DFT results

HSE06 + SOC gives electrons in Bi2Cu2O2SeS [P4mm] a highest power factor over relaxation time (300 K) of 7.3 ×10¹⁰ W/(m K² s), a highest power factor over relaxation time (600 K) of 25 ×10¹⁰ W/(m K² s) and a highest power factor over relaxation time (900 K) of 47 ×10¹⁰ W/(m K² s).
PET-OMat-S (machine-learned potential) gives hexagonal Fe₃Sn [P6₃/mmc] (uniaxial [11̄00] strain of +1%) an energy relative to the unstrained cell of 0.677 meV/atom and a uniaxial stress, positive in tension of 1.601 GPa.
r²SCAN gives cubic FeSe₂ [Pa3̄] a mean phonon frequency (Fe) of 257 cm-1 and a mean phonon frequency (Se) of 200 cm-1.
r²SCAN predicts that YMgAl4 [Immm] has a plasma frequency of 4.74 eV, a rms Fermi velocity of 7.04 ×10⁵ m/s, a resistivity times mean free path of 16.0 ×10⁻¹⁶ Ω m², a lowest plasma frequency of 4.00 eV, a highest plasma frequency of 5.21 eV and a resistivity times mean free path along best axis of 13.9 ×10⁻¹⁶ Ω m².
r2SCAN+rVV10 predicts that P-4m2 Ga2AsP(100) [zincblende (110)] on R-3m KErS2(10-14) has a work of separation of 0.675 J/m², a shortest distance across of 2.43 Å and an interface dipole of 1.34 eV.
r2SCAN with HSE06's shift predicts that a-Ge₁₃Sb₅₀Se₁₇Te₂₀ (remark: a learned potential made the glass) has a refractive index at 1550 nm of 5.355.
r²SCAN predicts that orthorhombic Co₆Ga₅Ge [Cmmm] has a plasma frequency of 4.24 eV, a rms Fermi velocity of 5.66 ×10⁵ m/s, a resistivity times mean free path of 16.5 ×10⁻¹⁶ Ω m², a lowest plasma frequency of 3.87 eV, a highest plasma frequency of 4.84 eV and a resistivity times mean free path along best axis of 12.5 ×10⁻¹⁶ Ω m².
r2SCAN and r2SCAN+rVV10 predicts that triclinic GaSeS [P1] (remark: signs depend on the cell's orientation) has an ions' part of the Pockels coefficient (r22) of -3.09 pm/V, an ions' part of the Pockels coefficient (r13) of 1.26 pm/V, an ions' part of the Pockels coefficient (r43) of -1.33 pm/V, an ions' part of the Pockels coefficient (r11) of 1.61 pm/V, an ions' part of the Pockels coefficient (r23) of 2.27 pm/V and an ions' part of the Pockels coefficient (r62) of -0.91 pm/V.
PET-OMat-S (machine-learned potential) predicts that an In atom occupying a Ge lattice site in tetragonal Mn₂PtGe [P4/mmm] (on 1 of 8 sublattice sites) has a substitution energy of 0.59 eV.
r²SCAN predicts that the (101) facet of orthorhombic YCu₂ [Imma] (top layer 2 Cu, then Y) has an outer atoms move out from slab middle (Cu) of -0.09 Å.
r²SCAN gives orthorhombic Mn₂CoSi [Pmmm] a unscreened plasma energy of free electrons of 3.61 eV, a least unscreened plasma energy over polarisations of 2.84 eV, a lowest plasmon of 19.08 eV, a sunlight absorbed by an opaque piece of 50 %, a daylight through a 10 nm film of 23 % and a width of hyperbolic range of 0.00 eV.
r2SCAN shifted to the HSE06 gap gives triclinic Pr₂RhNpO₈ [P1̄] a refractive index at long wavelengths of 2.33, an electronic permittivity of 5.42, a refractive index at 589 nm of 2.25, a birefringence at long wavelengths of 0.334, a birefringence at 589 nm of 0.621 and an onset of direct absorption at 1 per μm of 1.69 eV.
r2SCAN+rVV10 predicts that the (100) facet of triclinic NaAu(CN₃S₂)₂·3H₂O [P1̄] (top layer HO (out of NSHO₂), then 2 H (out of N₂H₂), 2 N (out of N₂H₂), NSO (out of NSHO₂) and N) has a surface energy of 0.18 J/m2.
diffusion Monte Carlo on cohesion (with LDA's fixed nodes, against r2SCAN+rVV10) gives wurtzite BeO [P63mc] a correction by diffusion Monte Carlo to the cohesive energy of -0.30 eV per atom.
HSE06 predicts that In vacancy in In3AsP2 [Cc] (site 4a at 0.01 0.41 0.01) (remark: further charges may be stable) has a transition level above valence band (+1/-3) of 0.96 eV and a transition level below conduction band (+1/-3) of 0.11 eV.
GAM gives hexagonal Mg₃Y₃RhCuZn [P6̄2m] (remark: doubtful: it includes the strain energy of another functional's geometry) a formation energy of -0.24 eV/atom.